First-principles data

compound, symmetry, functional, result
Cs3ZnCl5 (cesium zinc chloride), "I4/mcm, No. 140", MACE-MPA-0+D3(BJ) (machine-learned potential), cell volume (36 atoms) 1245 Å³
Gd1 H1 S1, "P4/nmm, No. 129", PBEsol, conventional cell volume (6 atoms) 91.23 Å³; volume per atom 15.21 Å³
TiSe3 (titanium selenide), "P21/m, No. 11", r2SCAN+D3(BJ), unit-cell volume 172.6 Å³; number of formula units Z 2
Pa2Se2S, R-3m, r2SCAN+rVV10, conventional cell volume (hexagonal axes) 384.4 Å³; number of formula units Z 3
Tm-Ir compound Tm3Ir, "Pnma, No. 62", r2SCAN, unit cell volume (Z = 4) 403.7 Å³
P1 Pr3 S2, "Immm, No. 71", r2SCAN, unit cell volume (12 atoms) 302.3 Å³
K4V7CuAs8, C2, r2SCAN, unit cell volume 920.8 Å³; number of formula units Z 2
Cu1 Eu1 F1 S1, "P4/nmm, No. 129", r2SCAN, cell volume 130.6 Å³; number of formula units Z 2; volume per atom 16.33 Å³